formula, space group, functional, result
C₄SiSn₃, No. 215, PET-OMat-S (machine-learned potential), unit cell volume 117.7 Å³; number of formula units Z 1
Ca3Sc2Cr2As2O5, I4/mmm, GGA-PBEsol, unit cell volume (Z = 2) 416.6 Å³
LiTiWO5, Amm2, GGA-PBEsol, unit cell volume (32 atoms) 371.0 Å³; volume per atom 11.59 Å³
O₂Se, No. 92, r²SCAN+rVV10, unit cell volume (Z = 4) 167.2 Å³